DFT results

| formula | space group | functional | result |
|---|---|---|---|
| MgHg3S3Se | R3m | r2SCAN | cell volume (hexagonal axes) 624.0 Å³; number of formula units Z 3 |
| NaLuF4 | P3 | r2SCAN | cell volume (Z = 3) 207.9 Å³ |
| HfZrMo4 | F-43m | r²SCAN+D3(BJ)-ATM+SOC | cell volume 430.8 Å³; number of formula units Z 4; volume per atom 17.95 Å³ |
| melilite-type Na2ZnV2O7 | - | PBE+U | cell volume (Z = 2) 368.2 Å³ |
| TaAg2 | Immm | PBEsol | cell volume (Z = 2) 100.0 Å³ |
| Cs2Sn2O3 | I213 | r²SCAN+rVV10 | cell volume 707.3 Å³; number of atoms in the cell 28 |
| HfV2P | Cmcm | MACE-MPA-0 (machine-learned potential) | cell volume (Z = 4) 238.4 Å³ |
| ordered W0.75Mo0.25S2 | P-6m2 | PBE+D3(BJ) | cell volume 208.5 Å³; number of atoms in the cell 12 |
| Ba3Sb2 | R-3c | r²SCAN+rVV10 | cell volume (hexagonal axes, Z = 6) 1535 Å³; volume per atom 51.18 Å³ |
| Th2Al2C3 | Pnnm | PBEsol | cell volume 215.5 Å³; number of formula units Z 2; volume per atom 15.39 Å³ |
| Ag2CdSnSe2S2 | Pm | HISS | cell volume (Z = 1) 211.1 Å³; volume per atom 26.38 Å³ |
| TaWSe3Te | P3m1 | rVV10 | cell volume 140.6 Å³; number of atoms in the cell 6 |
| ScZn3AlO6 | R3m | HSE06 | cell volume (hexagonal axes) 372.4 Å³; number of atoms in the cell 33 |
| La3IrIn | Cm | r2SCAN | cell volume (Z = 4) 600.4 Å³ |
| Zr2Rh | P6222 | r2SCAN | cell volume (Z = 6) 356.8 Å³ |
| NiAg6Au17 | P-62m | r2SCAN | cell volume (Z = 1) 413.0 Å³; volume per atom 17.21 Å³ |
| Cs2PbI2Cl2 | I4/mmm | r2SCAN | cell volume (14 atoms) 623.1 Å³ |
| CuSbS4 | C2/c | rVV10 | cell volume (24 atoms) 612.7 Å³ |
| Sr2SiGeO6 | P21 | r2SCAN | cell volume (20 atoms) 292.8 Å³ |
| Fe5BSi2 | I4/mcm | PBE | cell volume 333.1 Å³; number of atoms in the cell 32 |
| Ca6AuSiN2 | Fm-3m | MACE-MPA-0 (machine-learned potential) | cell volume 901.4 Å³; number of formula units Z 4 |
| SrAu2AgZn2 | C2/m | r²SCAN+D3(BJ) | cell volume (12 atoms) 241.5 Å³; volume per atom 20.13 Å³ |
| Zr3O5(SeO4) | P-3 | r²SCAN+rVV10 | cell volume (26 atoms) 370.5 Å³; volume per atom 14.25 Å³ |
| MgZn3O4 | Cm | r2SCAN | cell volume 189.3 Å³; number of formula units Z 2 |